r2SCANh predicts that V₂Sc₄O₉ [P3̄c1] (remark: the magnetic order is undecided) has a total magnetic moment per formula unit of 4.00 μB.
DFT (r2SCAN) predicts that InNiZr [P6̄2m] has a total magnetic moment per formula unit of 0.00 μB.
DFT (r2SCAN) predicts that Zn₃Pd₅Sr₄ [P6̄m2] has a total magnetic moment per formula unit of 0.00 μB.
DFT (r2SCAN) gives Pd₃Na₄ [P6/mmm] a total magnetic moment per formula unit of 0.00 μB.
DFT (r2SCAN) gives Ca₂YMg₂Ge₂O₁₂As [I4₁/acd] a total magnetic moment per formula unit of 0.00 μB.
r2SCAN+rVV10 gives SnPtY₂ [Fm3̄m] a total magnetic moment per formula unit of 0.00 μB.
DFT-PBEsol predicts that PbTi₂C [P6₃/mmc] has a total magnetic moment per formula unit of 0.00 μB.
DFT (r2SCAN) gives Cr₂C (dichromium carbide) [Pnnm] a total magnetic moment per formula unit of 0.00 μB.
DFT (r2SCAN) gives OsRuTiGe [F4̄3m] a total magnetic moment per formula unit of 0.00 μB.
r2SCAN+U+rVV10 gives RbNiWCl6 [P312] (remark: the magnetic order is undecided) a total magnetic moment per formula unit of 1.00 μB.
DFT (r2SCAN) gives Sn₂FeY₆ [P6̄2m] a total magnetic moment per formula unit of 1.12 μB.
HLE17 gives γ-nickel(II) orthosilicate (remark: other calculations of this phase find no net moment) a total magnetic moment per formula unit of 4.00 μB.
DFT (r2SCAN) predicts that BeCu₄Ti [P6₃mc] has a total magnetic moment per formula unit of 0.00 μB.
DFT-PBE predicts that Co₄Mn₄CN [P4/mmm] (remark: another spin order may be lower) has a total magnetic moment per formula unit of 14.32 μB.
DFT (r2SCAN) gives Au₄Ce₃Si₄ [Immm] (remark: the magnetic order is undecided) a total magnetic moment per formula unit of 2.98 μB.
PBE+U predicts that InNiNa₂F₇ [Imma] has a total magnetic moment per formula unit of 0.00 μB.
r2SCAN+rVV10 predicts that SnHg₂Se₄ [P4̄2m] has a total magnetic moment per formula unit of 0.00 μB.
DFT-PBE gives WVO₅ [Pmn2₁] a total magnetic moment per formula unit of 0.94 μB.
DFT (r2SCAN) gives AlZnAsSe [R3m] a total magnetic moment per formula unit of 0.00 μB.
r2SCAN-L predicts that RuLiF₆ [P312] (remark: another spin order may be lower) has a total magnetic moment per formula unit of 3.00 μB.
r2SCAN+rVV10 predicts that Hf₂ScK₆Te₆Cl₃ [P3̄1m] (remark: the magnetic order is undecided) has a total magnetic moment per formula unit of 0.25 μB.
WC gives TiTa₃O₈ [I4̄2m] (remark: doubtful: the run may have ended in a false, metastable or unconverged electronic or spin state; another spin order may be lower) a total magnetic moment per formula unit of 0.71 μB.
hybrid DFT (HSE06) gives Hg₂Si₂O₅ [C2] a total magnetic moment per formula unit of 0.00 μB.
r2SCAN+rVV10 predicts that Sc₄Ag₃LiS₈ [R3̄m] has a total magnetic moment per formula unit of 0.00 μB.
r2SCAN+rVV10 predicts that ZrHfSe₂S₄ [Pm] has a total magnetic moment per formula unit of 0.00 μB.
r2SCAN+rVV10 gives LaOsP [P4/nmm] a total magnetic moment per formula unit of 0.00 μB.
DFT (r2SCAN) predicts that Hf2IrZn [Fm-3m] has a total magnetic moment per formula unit of 0.00 μB.
r2SCAN+rVV10 gives RhHfY [P4/nmm] a total magnetic moment per formula unit of 0.00 μB.
DFT (LDA) predicts that PuNTe [P4/nmm] (remark: another spin order may be lower) has a total magnetic moment per formula unit of 3.4 μB.
DFT (LDA) predicts that orthorhombic tungsten phosphide has a total magnetic moment per formula unit of 0.00 μB.
DFT (r2SCAN) predicts that Rb2CuVO4 [Cmc21] has a total magnetic moment per formula unit of 0.00 μB.
DFT-PBEsol predicts that NiFeB₂ [Amm2] (remark: other calculations of this phase find no net moment) has a total magnetic moment per formula unit of 1.13 μB.